DFT results

Within r2SCAN with spin–orbit coupling, Al1 Rh1 Ru1 Ti1 (F-43m) (remark: The undoped crystal's own electrons and holes change the coefficient by 10 μV/K or more up to 10¹⁹ per cm³ at 300 K, up to 10²⁰ at 600 K and up to 10²⁰ at 900 K, and the second set's often at heavier doping and lower temperature too. Those values, of which some even have their sign reversed, hang on the gap, and on giving electrons and holes the same relaxation time. HSE06 gives these bands a gap of 0.45 eV) is found to have a undoped Seebeck coefficient (300 K) of -47 μV/K, a undoped Seebeck coefficient (600 K) of -21 μV/K and a undoped Seebeck coefficient (900 K) of 0 μV/K.
Within r2SCAN with spin–orbit coupling, ScB2C2 (Pbam) (remark: The undoped crystal's own electrons and holes change the coefficient by 10 μV/K or more up to 10²¹ per cm³ at 300 K, up to 10²¹ at 600 K and up to 10²¹ at 900 K, and the second set's often at heavier doping and lower temperature too. Those values, of which some even have their sign reversed, hang on the overlap, and on giving electrons and holes the same relaxation time. r2SCAN can close a real gap) is found to have a undoped Seebeck coefficient (300 K) of -3 μV/K, a undoped Seebeck coefficient (600 K) of -5 μV/K and a undoped Seebeck coefficient (900 K) of -7 μV/K.
Within r2SCAN with spin–orbit coupling, O5 Sn2 Zn1 (Cmcm) is found to have a undoped Seebeck coefficient (900 K) of -587 μV/K.
Within HSE06 with spin–orbit coupling, C11b MoSi2 is found to have a undoped Seebeck coefficient (300 K) of 2 μV/K, a undoped Seebeck coefficient (600 K) of 4 μV/K and a undoped Seebeck coefficient (900 K) of 5 μV/K.